With r2SCAN+rVV10, we obtain for Co2FeSi(100) (Fm-3m) grown on BaTiO3(100) (P4mm), lattice match 2 (remark: this method failed a lab check: work of separation) a work of separation per unit area of 3.40 J m-2.
With r2SCAN+rVV10, we obtain for CaNb2O4(011) (Pbcm) grown on SiO2(01-11) (P3_221) a work of separation per unit area of 2.03 J m-2, a minimum interfacial distance of 1.58 Å and a potential step due to the interface dipole of -0.0286 eV.